Simulation summary

* Cs2TlSbF6 (R3): DFT (r2SCAN) unit cell volume (hexagonal axes) 671.4 Å³, number of atoms in the cell 30
* Mg2InVO6 (R3): DFT (r2SCAN) volume of the unit cell (hexagonal axes) 318.6 Å³, number of atoms in the cell 30, volume per atom 10.62 Å³